Computed values

When the CdZn$_3$Se$_4$(210) surface (P$\bar{4}$3m, no. 215) (top layer a half-occupied layer of Zn, then Se, Zn (out of CdZn) and Se, from the bulk band edges) is calculated with hybrid DFT (HSE06), the surface ionization energy is 6.04 eV. When Ag$_2$MgFeF$_7$ weberite is calculated with r2SCAN+U, the elastic constant (C11) is 142 GPa, the elastic constant (C12) is 68.3 GPa, the elastic constant (C13) is 54.4 GPa, the elastic constant (C22) is 118 GPa, the elastic constant (C23) is 60.7 GPa and the elastic constant (C33) is 98.7 GPa. When cubic perovskite TlNiF3 (Pm-3m) (-2% biaxial strain in the (110) plane) is calculated with PBEsol+DMFT, the largest lasting moment of a d shell in the paramagnet is 1.934 μB and the largest instantaneous moment of a d shell is 1.951 μB. We ran DFT (r2SCAN) on β-LiAsSe$_2$ and found that its non-polar reference's energy above the crystal is 118 meV/atom. We ran DFT (r2SCAN) on Y$_2$Ni$_4$GaGe$_3$ (P$\bar{4}$m2, no. 115) and found that its volume is 15.8 Å³ per atom. When Pr$_2$Ni$_7$P$_4$ (Pmn2$_1$, no. 31) is calculated with DFT (r2SCAN), the absorption of a small sphere in water (400 to 700 nm) is 19 μm²/μm³ and the absorption of a small sphere in water (700 to 1350 nm) is 6.4 μm²/μm³. When MnFeIr$_2$Co$_2$Pb$_2$ (P$\bar{4}$m2, no. 115) (in the unit cell of MnFeIr$_2$Co$_2$Ga$_2$) is calculated with DFT (PBEsol), the magnetic moment is 1.17 μB per atom. When BaPu(PO$_4$)$_2$ (C2/m, no. 12) is calculated with r2SCAN+U, the mean Bader basin volume (Ba) is 25.3 Å³, the mean Bader basin volume (Pu) is 16.4 Å³, the mean Bader basin volume (P) is 2.9 Å³ and the mean Bader basin volume (O) is 16.7 Å³. We ran r2SCAN+rVV10 on the Hf$_{20}$InC$_{16}$Sb$_8$(0001) surface (P$\bar{3}$m1, no. 164) and found that its work function is 3.99 eV. We ran DFT (r2SCAN) on Ta$_2$Pd$_9$Zn (P4/mmm, no. 123) and found that its plasma frequency is 2.26 eV, its rms Fermi velocity is 4.13 ×10⁵ m/s, its resistivity times mean free path is 47.3 ×10⁻¹⁶ Ω m², its lowest plasma frequency is 2.00 eV, its highest plasma frequency is 2.38 eV and its resistivity times mean free path along best axis is 43.0 ×10⁻¹⁶ Ω m². When AgZnScF6 (P-31c) is calculated with r2SCAN + spin-orbit coupling, the valence spin splitting is 0.00 meV, the valence spin splitting coefficient α is 0.00 eV Å, the conduction spin splitting is 0.00 meV and the conduction spin splitting coefficient α is 0.00 eV Å. We ran DFT (r2SCAN) on Hf$_4$Fe$_3$Cu (P4/mmm, no. 123) and found that its unscreened plasma energy of free electrons is 3.65 eV, its least unscreened plasma energy over polarisations is 2.65 eV, its lowest plasmon is 15.87 eV, its sunlight absorbed by an opaque piece is 46 %, its daylight through a 10 nm film is 26 % and its width of hyperbolic range is 0.00 eV.